Computed values

formula	symmetry	functional	remark	result
CuAu-ordered GaAlN2	P-4m2	PET-OMAD-S (machine-learned potential)	-	unit-cell volume 43.72 Å³; number of formula units Z 1
monoclinic Rh1 Sn3 Sr3	C2/m, No. 12	r2SCAN	-	unit cell volume (Z = 4) 850.6 Å³
Sc3BiTe5Se	P21/m	PBEsol	-	unit-cell volume (20 atoms) 573.2 Å³
spinel zinc gallium oxide	-	r2SCAN+D3(BJ)	-	unit cell volume (56 atoms) 573.3 Å³
monoclinic As2 Pb1 Te4	Cm, No. 8	r2SCAN+rVV10	-	unit cell volume (Z = 2) 419.2 Å³; volume per atom 29.94 Å³
rhombohedral C1 N4 Nb1 Zr4	R3m, No. 160	MACE-MPA-0 (machine-learned potential)	-	conventional cell volume (hexagonal axes, 30 atoms) 364.0 Å³; volume per atom 12.13 Å³
orthorhombic La3 Si1	Pnma, No. 62	r2SCAN	-	unit cell volume 527.0 Å³; number of formula units Z 4
stannite Cu2CdGeSe4	I-42m	vdW-DF2	-	cell volume V 423.2 Å³; number of atoms in the cell 16; volume per atom 26.45 Å³
orthorhombic Co1 Pt1 W1	Imm2, No. 44	vdW-DF3-opt2	-	cell volume (6 atoms) 82.06 Å³; volume per atom 13.68 Å³
tetragonal As3 Fe1 La2 Rh4	P-4m2, No. 115	r2SCAN	-	unit cell volume (Z = 1) 182.5 Å³; volume per atom 18.25 Å³
La2Co	Pnma	r2SCAN	-	conventional cell volume 318.0 Å³; number of formula units Z 4
alpha-AlF3	R-3c	PBEsol	-	conventional cell volume (hexagonal axes) 265.0 Å³; number of formula units Z 6
In8Te12S3	C2/c	r2SCAN+rVV10	-	cell volume V (Z = 4) 2973 Å³; volume per atom 32.31 Å³
tetragonal Ga1 Ru4	I4/m, No. 87	PBEsol	-	cell volume (10 atoms) 135.1 Å³
cubic Ba4 Bi3 Mn1 O12	Im-3m, No. 229	r2SCAN	-	cell volume V (Z = 2) 613.2 Å³
orthorhombic Ag1 Hf2	Fmmm, No. 69	PET-OMat-S (machine-learned potential)	-	volume of the unit cell 248.9 Å³; number of formula units Z 4
YScN2	Pmmm	SCAN	-	volume of the unit cell 156.3 Å³; number of atoms in the cell 12
Mg2Cd3Hg3S8	P222	PET-OMAD-S+D3(BJ) (machine-learned potential)	-	unit cell volume (16 atoms) 378.0 Å³
tetragonal strontium tungsten oxide	-	SCAN	-	unit-cell volume 350.7 Å³; number of atoms in the cell 24; volume per atom 14.61 Å³
cubic Cd1 In2	Fm-3m, No. 225	PBE	-	unit cell volume (Z = 4) 344.2 Å³; volume per atom 28.68 Å³
monoclinic B6 Ba2 O11	Pc, No. 7	r2SCAN	-	cell volume (Z = 2) 419.5 Å³; volume per atom 11.04 Å³
orthorhombic Bi2 Ru1	Pnnm, No. 58	r2SCAN	-	unit cell volume (6 atoms) 144.4 Å³
rhombohedral Pb2 Se1 Te1	R-3m, No. 166	GFN1-xTB (tight binding)	-	cell volume V (hexagonal axes) 334.9 Å³; number of formula units Z 3
rhombohedral Ba3 Lu4 O9	R3, No. 146	r2SCAN	-	unit-cell volume (hexagonal axes) 775.0 Å³; number of atoms in the cell 48
Mn2GaB2	Cmmm	r2SCAN	-	volume of the unit cell (Z = 2) 99.90 Å³
monoclinic O16 Se3 Te5	Pm, No. 6	MACE-MPA-0+D3(BJ) (machine-learned potential)	doubtful: it relaxed to a cell whose proportions differ from the given one's by over 8%	unit cell volume (Z = 1) 362.8 Å³
cubic F6 Mo1 Na1 Tl2	Fm-3m, No. 225	r2SCAN	-	unit cell volume 636.4 Å³; number of formula units Z 4
triclinic Ba6 Gd1 K1 O32 Sr8	P1, No. 1	r2SCAN	-	cell volume V 741.1 Å³; number of formula units Z 1
cubic O6 Pa1 Rh1 Sr2	Fm-3m, No. 225	r2SCAN	-	volume of the unit cell 570.4 Å³; number of atoms in the cell 40
orthorhombic C4H12Cl4FeN	Pma2, No. 28	r2SCAN+rVV10	-	conventional cell volume 545.6 Å³; number of formula units Z 2
hexagonal Ge2 Ru6 Si1	P-6, No. 174	PBE	-	cell volume 128.8 Å³; number of formula units Z 1
orthorhombic Cu1 Sr1 Zn3	Cmcm, No. 63	r2SCAN	-	volume of the conventional unit cell 388.8 Å³; number of formula units Z 4